compound	symmetry	method	result
monoclinic Ho$_{2}$PrCr$_{6}$Bi$_{6}$	C2	PBE	unit cell volume (Z = 2) 758.1 Å³; volume per atom 25.27 Å³
cubic Cs$_{2}$AgAmCl$_{6}$	Fm-3m	r2SCAN+rVV10	unit cell volume 1238 Å³; number of formula units Z 4
tetragonal WIr$_{2}$Al	P4/mmm	PET-MAD-S 1.6 (machine-learned potential)	conventional cell volume (Z = 1) 56.98 Å³
tetragonal Ba$_{2}$AuH$_{4}$	I4/mmm	r2SCAN	conventional cell volume 263.8 Å³; number of atoms in the cell 14; volume per atom 18.84 Å³
trigonal BiAlPAs	P3m1	PET-OMat-S (machine-learned potential)	conventional cell volume (Z = 1) 113.0 Å³
In2NP	R3m	vdW-DF-cx	unit cell volume (hexagonal axes, Z = 3) 248.6 Å³
monoclinic NaZr$_{8}$Al$_{2}$Sn$_{4}$N$_{4}$	Pm	r2SCAN	unit cell volume (Z = 1) 371.8 Å³
Cs2Cd2SPo2	C2/m	HSE06	unit cell volume 563.4 Å³; number of atoms in the cell 14; volume per atom 40.25 Å³
tetragonal SrCd$_{2}$Si$_{2}$	I4/mmm	r2SCAN	cell volume V 225.5 Å³; number of atoms in the cell 10
rhombohedral Co$_{2}$NiCu$_{3}$Sn$_{6}$	R-3	r2SCAN	cell volume (hexagonal axes) 634.4 Å³; number of atoms in the cell 36
tetragonal AuAs$_{3}$	P4/mmm	PBE	volume of the unit cell (4 atoms) 83.98 Å³
Sr3MnN3H	P63/m	r2SCAN	unit cell volume 262.1 Å³; number of atoms in the cell 16
orthorhombic La$_{2}$O$_{2}$Te$_{5}$	Cmcm	rev-vdW-DF2	volume of the conventional unit cell 993.6 Å³; number of atoms in the cell 36
LaAlSi2	P-3m1	PBEsol	conventional cell volume (Z = 2) 168.7 Å³
orthorhombic CsFeSe$_{2}$	Immm	r2SCAN	volume of the unit cell (16 atoms) 527.5 Å³; volume per atom 32.97 Å³
cubic BeCd$_{3}$S$_{4}$	P-43m	PET-MAD-S 1.6 (machine-learned potential)	unit-cell volume (8 atoms) 176.3 Å³